{"compound": "Li2MnF6", "space_group": "Im-3", "method": "DFT-r2SCAN", "cell volume (54 atoms) [Å³]": 1993}
{"compound": "Li4Cu3Ge2C6", "space_group": "P-3m1", "method": "DFT-r2SCAN", "unit cell volume (Z = 1) [Å³]": 196.2}
{"compound": "SrAg5", "space_group": "F-43m", "method": "PET-OMat-S (machine-learned potential)", "cell volume V (24 atoms) [Å³]": 515.2}
{"compound": "CsCl-type NiAl", "method": "DFT-PBE", "volume of the conventional unit cell (Z = 1) [Å³]": 24.20}
{"compound": "HfNi4Ag", "space_group": "F-43m", "method": "DFT-PBEsol", "conventional cell volume (24 atoms) [Å³]": 303.9}
{"compound": "ZnSiBiSb", "space_group": "I2_12_12_1", "method": "r2SCAN0", "cell volume V (Z = 4) [Å³]": 453.3}
{"compound": "NaGe6As6", "space_group": "C2/m", "method": "DFT-r2SCAN", "unit-cell volume [Å³]": 627.4, "number of atoms in the cell": 26}
{"compound": "MoFeSi", "space_group": "Pnma", "method": "DFT-r2SCAN", "unit-cell volume (12 atoms) [Å³]": 156.6}
{"compound": "Ti2AsS2", "space_group": "C2/m", "method": "r2SCAN+D3(BJ)", "cell volume V [Å³]": 184.0, "number of atoms in the cell": 10}
{"compound": "SnGeSi2O8", "space_group": "P3m1", "method": "DFT-PBEsol", "cell volume V [Å³]": 244.2, "number of atoms in the cell": 12}
{"compound": "BaGeIrO6", "space_group": "P-31c", "method": "DFT-r2SCAN", "volume of the conventional unit cell [Å³]": 262.6, "number of formula units Z": 2}
{"compound": "K2PdAs2", "space_group": "Cmcm", "method": "r2SCAN+rVV10", "unit-cell volume (20 atoms) [Å³]": 548.2}
{"compound": "LuRhH6", "space_group": "R-3m", "method": "DFT-PBEsol", "unit cell volume (hexagonal axes) [Å³]": 181.8, "number of formula units Z": 3}
{"compound": "Eu3AuO6", "space_group": "P-1", "method": "DFT-r2SCAN", "unit cell volume (Z = 1) [Å³]": 142.6}
{"compound": "CuTlO2", "space_group": "R-3m", "method": "DFT-PBE", "unit cell volume (hexagonal axes, 12 atoms) [Å³]": 193.2, "volume per atom [Å³]": 16.10}
{"compound": "Li2CeAcTe4", "space_group": "P2/m", "method": "r2SCAN+rVV10", "volume of the conventional unit cell (Z = 1) [Å³]": 257.8}
{"compound": "Sr6S5Se", "space_group": "C2/m", "method": "DFT-PBEsol", "remark": "doubtful", "volume of the unit cell [Å³]": 650.7, "number of formula units Z": 2}
{"compound": "Zr2MnIr2RuAl2", "space_group": "P-4m2", "method": "DFT-PBEsol", "cell volume V (Z = 1) [Å³]": 120.0, "volume per atom [Å³]": 15.00}
{"compound": "Rb6I2Br3", "space_group": "C2/m", "method": "r2SCAN+rVV10", "unit-cell volume [Å³]": 1050, "number of formula units Z": 2, "volume per atom [Å³]": 47.73}
{"compound": "MgMn2Rh2P4", "space_group": "P21/m", "method": "r2SCAN+rVV10", "unit cell volume [Å³]": 1064, "number of atoms in the cell": 72}
{"compound": "RbNaAg2Se2", "space_group": "C2/m", "method": "HISS+SOC", "unit cell volume [Å³]": 428.2, "number of formula units Z": 2, "volume per atom [Å³]": 35.68}
{"compound": "IrCoZn6", "space_group": "Pmm2", "method": "DFT-HSE06", "unit cell volume (8 atoms) [Å³]": 107.2}
{"compound": "KScO2", "space_group": "R-3m", "method": "DFT-HSE06", "volume of the unit cell (hexagonal axes, Z = 3) [Å³]": 164.0}
{"compound": "GeBiInSe4", "space_group": "I-4m2", "method": "MACE-MPA-0 (machine-learned potential)", "volume of the conventional unit cell [Å³]": 374.2, "number of formula units Z": 2}
{"compound": "In2GaSb3", "space_group": "I-4m2", "method": "PBE+D3(BJ)", "volume of the unit cell (12 atoms) [Å³]": 399.1}
{"compound": "HfZrN", "space_group": "Cmmm", "method": "DFT-PBE", "cell volume [Å³]": 190.2, "number of atoms in the cell": 12, "volume per atom [Å³]": 15.85}
{"compound": "spinel GeSi2N4", "method": "DFT-r2SCAN", "volume of the conventional unit cell (Z = 8) [Å³]": 490.0}
{"compound": "Zr2WCo3", "space_group": "R-3m", "method": "DFT-r2SCAN", "volume of the conventional unit cell (hexagonal axes, 18 atoms) [Å³]": 271.3}
{"compound": "LiIBr2", "space_group": "C2/m", "method": "BLYP", "unit cell volume [Å³]": 283.0, "number of formula units Z": 2}
{"compound": "BaSr2Pt7B2", "space_group": "R-3m", "method": "DFT-r2SCAN", "volume of the conventional unit cell (hexagonal axes) [Å³]": 641.2, "number of formula units Z": 3}
{"compound": "Sr2SnO4", "space_group": "Cmce", "method": "DFT-r2SCAN", "volume of the conventional unit cell (Z = 4) [Å³]": 418.5}
{"compound": "AgZnGaAl2", "space_group": "I4mm", "method": "DFT-PBEsol", "unit cell volume (Z = 2) [Å³]": 180.8}